| crystal | space group | system | method | static permittivity, as AMSET was given it | polar phonon's effective energy [meV] |
|---|---|---|---|---|---|
| ZnRh2O4 | Fd-3m | temperature: 900, bands: hse06, carriers: electrons, doping: 19 | phonons at Γ and the response to a field (r2SCAN) | 11.0 | 60 |
| BaSn3S4 | P21/c | temperature: 900, bands: hse06, carriers: holes, doping: 19 | phonons at Γ and the response to a field (r2SCAN+rVV10) | 33.7 | 20 |
| MgBeSn2P4 | I-4, No. 82 | - | phonons at Γ and the response to a field (r2SCAN+rVV10) | 11.4 | 43 |
| zirconium(IV) selenide | P-3m1, No. 164 | temperature: 600, bands: hse06, carriers: electrons, doping: 19 | phonons at Γ and the response to a field (r2SCAN+rVV10) | 40.2 | 30 |
| SrCaPb | Pnma, No. 62 | - | phonons at Γ and the response to a field (r2SCAN) | 24.1 | 14 |
| KBaYWO6 | F-43m, No. 216 | temperature: 900, bands: hse06, carriers: electrons, doping: 19 | phonons at Γ and the response to a field (r2SCAN) | 34.8 | 68 |
| TlTaS3 | Pnma | temperature: 600, bands: hse06, carriers: electrons, doping: 19 | phonons at Γ and the response to a field (r2SCAN+rVV10) | 71.0 | 20 |
| Mg3HgTe4 | I-42m | temperature: 600, bands: hse06, carriers: holes, doping: 19 | phonons at Γ and the response to a field (r2SCAN+rVV10) | 9.7 | 17 |